DFT results

formula & symmetry & functional & unit cell volume [Å³] & number of atoms in the cell \\
\hline
HgLi2SCl2 & #36 & DFT-PBEsol & 547.0 & 24 \\
AlScGaInO6 & #8 & DFT-PBE & 246.0 & 20 \\